Calculated properties

| Compound | Symmetry | System | Method | Remark | Result | observed |
|---|---|---|---|---|---|---|
| roquesite (copper indium sulfide) | - | pressure: 3 GPa | r2SCAN | - | lowest optical phonon frequency at Γ (imaginary shown as negative) 70.26 cm⁻¹; average κ$_{L}$ at 300 K 10.58 W/(m·K); phonon thermal conductivity perpendicular to the c-axis at 300 K 10.29 W/(m·K); lattice contribution to the c-axis thermal conductivity at 300 K 11.17 W/(m·K); average κ$_{L}$ at 300 K (isotopically pure) 10.64 W/(m·K) | CuInS2 (chalcopyrite, I-42d) at ambient pressure: thermal conductivity = 0.037 W/(cm K) |
| trigonal Co$_{4}$Pd$_{3}$Ni$_{3}$ | P3m1, trigonal | - | SevenNet-l3i5 (machine-learned potential) | - | lowest optical phonon frequency at Γ (imaginary shown as negative) 29.48 cm⁻¹ | - |
| orthorhombic SnPbGe$_{4}$ | Imm2, orthorhombic | +6.75% shear deformation between [010] and [100] | r2SCAN | - | lowest optical phonon frequency at Γ (imaginary shown as negative) 34.95 cm⁻¹ | - |
| Al2B3N5 | Imm2 | -2% biaxial strain in the (001) plane | PBEsol | - | lowest optical phonon frequency at Γ (imaginary shown as negative) 235.8 cm⁻¹; average κ$_{L}$ at 300 K 129.2 W/(m·K); average κ$_{L}$ at 300 K (isotopically pure) 134.4 W/(m·K) | - |
| tetragonal SrScPd$_{2}$Al | I$\bar{4}$m2, tetragonal | - | PBEsol | - | lowest optical phonon frequency at Γ (imaginary shown as negative) 104.8 cm⁻¹; ab-plane electron-phonon resistivity at 300 K 25.88 μΩ cm; phonon-limited resistivity along the c axis at 300 K 31.20 μΩ cm; λ 0.324; electronic mean free path ℓ at 300 K 6.391 nm | - |
| tetragonal Hf$_{2}$Pd$_{3}$Ag | P4mm, tetragonal | under uniaxial strain of -0.5% in the [001] direction | HSE06 | - | lowest optical phonon frequency at Γ (imaginary shown as negative) 77.00 cm⁻¹ | - |
| rhombohedral Cd$_{2}$Be$_{2}$S$_{3}$Se | R3m, rhombohedral | under uniaxial strain of -1% in the [1$\bar{1}$00] direction | PBEsol | - | lowest optical phonon frequency at Γ (imaginary shown as negative) 32.60 cm⁻¹; mean electronic dielectric constant ε$_{∞}$ 6.161; polarization-averaged long-wavelength refractive index 2.482 | - |
| cubic Mg$_{4}$Au$_{4}$Al$_{3}$Ga | P$\bar{4}$3m, cubic | - | MACE-MPA-0 (machine-learned potential) | - | lowest optical phonon frequency at Γ (imaginary shown as negative) 60.53 cm⁻¹ | - |
| hexagonal ScMnPb | P6$_{3}$/mmc, hexagonal | - | MACE-MPA-0 (machine-learned potential) | - | lowest optical phonon frequency at Γ (imaginary shown as negative) 54.41 cm⁻¹ | - |
| tetragonal Sr$_{3}$AsClBr$_{2}$ | P4/mmm, tetragonal | - | HSEsol | - | lowest optical phonon frequency at Γ (imaginary shown as negative) 28.97 cm⁻¹ | - |
| orthorhombic TaPd$_{2}$ | Immm, orthorhombic | -2.25% strain along [001], no Poisson relaxation | HSE06 | - | lowest optical phonon frequency at Γ (imaginary shown as negative) 126.2 cm⁻¹ | - |
| trigonal Ga$_{3}$InN$_{3}$As | P3m1, trigonal | - | PBEsol | - | lowest optical phonon frequency at Γ (imaginary shown as negative) 29.39 cm⁻¹ | - |
| As2S5 | Fdd2 | - | PBEsol | - | lowest optical phonon frequency at Γ (imaginary shown as negative) 42.55 cm⁻¹; mean electronic dielectric constant ε$_{∞}$ 6.274; polarization-averaged long-wavelength refractive index 2.505 | As2S5 (amorphous): refractive index = 2.2 (at 633 nm) |
| triclinic Si$_{20}$H$_{46}$N$_{2}$O$_{2}$Zn$_{2}$ | P$\bar{1}$, triclinic | - | SevenNet-l3i5+D3(BJ) (machine-learned potential) | doubtful: it relaxed to a cell whose proportions differ from the given one's by over 8% | lowest optical phonon frequency at Γ (imaginary shown as negative) 35.91 cm⁻¹ | - |
| rhombohedral LaCa$_{6}$ | R$\bar{3}$, rhombohedral | - | PET-OMat-S (machine-learned potential) | - | lowest optical phonon frequency at Γ (imaginary shown as negative) 32.33 cm⁻¹ | - |
| tetragonal Ti$_{3}$ReAu$_{2}$ | P4/mmm, tetragonal | - | HISS | doubtful: the run may have ended in a false, metastable or unconverged electronic or spin state | lowest optical phonon frequency at Γ (imaginary shown as negative) -90.25 cm⁻¹ | - |
| orthorhombic Ti$_{3}$Co | Immm, orthorhombic | +1.5% shear deformation between [100] and [001] | CHGNet 0.3.0 (machine-learned potential) | - | lowest optical phonon frequency at Γ (imaginary shown as negative) -36.79 cm⁻¹ | - |
| orthorhombic GeTa$_{3}$C$_{3}$Sn | Amm2, orthorhombic | - | PBEsol | - | lowest optical phonon frequency at Γ (imaginary shown as negative) 67.89 cm⁻¹ | - |
| rhombohedral Ag$_{2}$SnGeCl$_{6}$ | R3, rhombohedral | - | r2SCAN | - | lowest optical phonon frequency at Γ (imaginary shown as negative) 33.46 cm⁻¹; mean electronic dielectric constant ε$_{∞}$ 3.512; polarization-averaged long-wavelength refractive index 1.874; birefringence Δn (n$_{e}$ − n$_{o}$) -0.054 | - |
| RhAlBr6 | C2 | - | rVV10 | - | lowest optical phonon frequency at Γ (imaginary shown as negative) 70.08 cm⁻¹ | - |
| rhombohedral CrMo$_{2}$C$_{2}$ | R$\bar{3}$m, rhombohedral | - | PBEsol | - | lowest optical phonon frequency at Γ (imaginary shown as negative) 110.9 cm⁻¹ | - |
| tetragonal CaNiAlSi$_{2}$ | I$\bar{4}$m2, tetragonal | - | MACE-MPA-0 (machine-learned potential) | - | lowest optical phonon frequency at Γ (imaginary shown as negative) 92.85 cm⁻¹ | - |
| Ti2AlSb3 | P-4m2 | - | PBEsol | - | lowest optical phonon frequency at Γ (imaginary shown as negative) 97.23 cm⁻¹; ab-plane electron-phonon resistivity at 300 K 22.96 μΩ cm; phonon-limited resistivity along the c axis at 300 K 127.4 μΩ cm; λ 0.294; electronic mean free path ℓ at 300 K 7.274 nm | - |
| monoclinic BaSnS$_{2}$ | Pm, monoclinic | - | PBEsol | - | lowest optical phonon frequency at Γ (imaginary shown as negative) 63.73 cm⁻¹ | - |